BaYPdNiO5 (space group P4mm, No. 99), same cell size and shape as BaYCuNiO5 / PBEsol+DMFT / largest persistent d-electron local moment in the paramagnet 0.822 Bohr magnetons / largest instantaneous d-shell magnetic moment 1.479 Bohr magnetons / mass enhancement factor 3.025
Cd3SSe2 (space group Imm2) / r²SCAN (remark: without LO-TO splitting) / highest Γ-point phonon frequency 266 cm^-1
HfTiNb4 (space group Amm2), 1 + 1 superlattice / BLYP (remark: doubtful: it includes the strain energy of another functional's geometry) / formation energy from the elements 0.06 eV/atom
cubic Y2O3, Hf-Hf pair (Hf_Y–Hf_Y) / HSE (remark: at or just beyond a band edge in HSE06) / trap level Et − Ev (1-/2-) 5.80 eV / trap depth Ec − Et (1-/2-) -0.14 eV